{"compound": "YW15Ru48", "space_group": "Fmm2", "method": "DFT-r2SCAN", "magnetic moment [μB/formula unit]": 0.00}
{"compound": "VCoP", "space_group": "Pnma", "method": "DFT-PBE", "magnetic moment [μB/formula unit]": 0.00}
{"compound": "ThPd3", "space_group": "I4/mmm", "method": "DFT-r2SCAN", "magnetic moment [μB/formula unit]": 0.00}
{"compound": "Nb6Co7As7", "space_group": "R3", "method": "DFT-r2SCAN", "magnetic moment [μB/formula unit]": 0.00}